DFT results

Crystal  Symmetry  Theory  Result
Ba₂ZrGeO₆  Fm3̄m  DFT (r2SCAN)  shortest Ge–O bond length 1.94 Å; shortest Zr–O bond length 2.11 Å; shortest Ba–O bond length 2.86 Å
C₁₄H₂₄F₄N₄Ti  P1̄  r2SCAN+rVV10  shortest H–C bond length 1.08 Å; shortest N–C bond length 1.35 Å; nearest-neighbour C–C distance 1.36 Å; shortest Ti–F bond length 1.85 Å
MgFeV(P₂O₇)₂  P1  r2SCAN+U  shortest P–O bond length 1.49 Å; shortest Fe–O bond length 1.90 Å; shortest V–O bond length 1.96 Å; shortest Mg–O bond length 1.98 Å
Ce2RhIn8  P4/mmm  DFT (r2SCAN)  shortest Rh–In bond length 2.77 Å; nearest-neighbour In–In distance 2.94 Å; shortest Ce–In bond length 3.28 Å
aluminium niobate (AlNbO₄)  C2/m  DFT (r2SCAN)  shortest Nb–O bond length 1.78 Å; shortest Al–O bond length 1.82 Å
Fe₂CoRh  P4/mmm  DFT (r2SCAN)  shortest Fe–Co bond length 2.54 Å; shortest Fe–Rh bond length 2.54 Å
Mg2NiZn  Imm2  DFT (r2SCAN)  shortest Ni–Zn bond length 2.41 Å; shortest Mg–Ni bond length 2.66 Å
calcium sulphate (CaSO₄)  P6₂22  DFT (r2SCAN)  shortest S–O bond length 1.48 Å; shortest Ca–O bond length 2.38 Å
BaLaAgTeSe₂  Cmcm  r2SCAN+rVV10  shortest Ag–Se bond length 2.65 Å; shortest Ag–Te bond length 2.79 Å; shortest La–Se bond length 3.04 Å; shortest Ba–Se bond length 3.37 Å
FrAuS₂  Cmcm  r2SCAN+rVV10  shortest Au–S bond length 2.35 Å; shortest Fr–S bond length 3.54 Å
CeEuB₈  Cmmm  DFT (r2SCAN)  nearest-neighbour B–B distance 1.66 Å; shortest Ce–B bond length 2.75 Å; shortest Eu–B bond length 2.75 Å
Ca₂Cu₃ZnAl₄  P4̄m2  DFT (r2SCAN)  shortest Cu–Al bond length 2.45 Å; shortest Zn–Al bond length 2.51 Å; shortest Ca–Al bond length 3.19 Å